IrRuO4 (space group Pmn21, no. 31) ((001)-plane biaxial strain: -1.2%) was studied in r²SCAN, where its maximum distance from O to its first-shell neighbors equals 1.992 Å and its strain component in the direction normal to (001) equals 1.765 %.

Zr2SrBaO6 (space group Imm2, no. 44) (+2% uniaxial deformation along [100]) was studied in r²SCAN, where its maximum distance from O to its first-shell neighbors equals 2.119 Å and its ⟨ε⊥⟩ equals -0.471 %.

HgNO2 (space group P21/c, no. 14) (P = 3 GPa) was studied in r2SCAN+D3(BJ), where its maximum distance from O to its first-shell neighbors equals 1.275 Å and its relative volume change equals -16.02 %.

Within HSE, MoNb2O8 (space group Cmm2, no. 35) is found to have a maximum distance from O to its first-shell neighbors of 2.208 Å.